Computed values

1. TiMnTe4 in P-3m1, no. 164: r2SCAN+rVV10 net moment per formula unit 3.09 μB
2. HgMnSSe in P3m1, no. 156: HSE06 (remark: not the ground state) magnetic moment 5.00 μB per formula unit
3. NiPdCoMn in Pmmm, no. 47: PBE (remark: another spin order may be lower) total magnetic moment per formula unit 5.94 μB
4. ZnEuCsSe3 in Cmcm, no. 63: r2SCAN+rVV10 total spin moment 0.00 μB per formula unit
5. PbAu2F8 in I4/m: HSE06 magnetic moment 0.00 μB/formula unit
6. layered MnLi2O3 in C2/m, no. 12: r2SCAN (remark: other calculations of this phase find no net moment) magnetic moment 3.0 μB/formula unit
7. InCuRbF6 in Imma, no. 74: r2SCAN+U magnetic moment 0.00 μB/formula unit
8. MnFeNi in I4mm: revTPSS (remark: doubtful: the cells may be in different spin or electronic states, so their differences needn't come from the stated change) magnetic moment 0.48 μB/formula unit
9. WCr4C4N in R-3m, no. 166: TM (remark: another spin order may be lower) net moment 7.96 μB per formula unit
10. TiHf4N5 in R-3m, no. 166: r2SCAN total spin moment 0.00 μB/formula unit
11. trirutile Ta2NiO6: revPBE (remark: in its own antiferromagnetic order) net moment 0.00 μB/formula unit
12. Sn5AuGe in P63/mmc, no. 194: r2SCAN net moment 0.00 μB per formula unit
13. Ru2MnAs in Fm-3m, no. 225: PBEsol (remark: other calculations of this phase find no net moment) total magnetic moment 3.92 μB/formula unit
14. Ga3Mg5 in Pnma, no. 62: r2SCAN magnetic moment 0.00 μB per formula unit
15. In6Ga in P4/mmm: r2SCAN magnetic moment per formula unit 0.00 μB
16. Ca2MnFeSi2 in P-4m2: PBE (remark: another spin order may be lower) net magnetic moment per formula unit 3.24 μB
17. MnLiNaTe2 in P3m1, no. 156: r2SCAN+rVV10 magnetic moment per formula unit 0.00 μB
18. TiNiAs in P-62m: r2SCAN net magnetic moment 0.00 μB per formula unit
19. HfTa5C3 in P31m: r2SCAN magnetic moment 0.00 μB/formula unit
20. Ir2As in Fm-3m, no. 225: r2SCAN net magnetic moment per formula unit 0.00 μB
21. In2RhEu in Cmcm, no. 63: r2SCAN total spin moment 6.94 μB per formula unit
22. C49 TiSi2: PBE total spin moment per formula unit 0.00 μB
23. Sr2CuP2O8 in C2/m, no. 12: r2SCAN+U net moment 0.00 μB per formula unit
24. Nb2WTe3S6 in Pmc21: vdW-DF3-opt2 total spin moment 0.00 μB per formula unit